DFT results

Ta6C5 [C2/m] was studied in PBEsol, where its volume equals 12 Å³ per atom.
Within r²SCAN, TiCo7 [P-6m2] (+1.5% biaxial strain in the (0001) plane) (remark: doubtful) is found to have a volume of 11 Å³ per atom.